Calculated properties

Within r2SCANh, LuSc<sub>16</sub>In<sub>15</sub>O<sub>48</sub> (R3) is found to have a net moment per formula unit of 0.00 μB.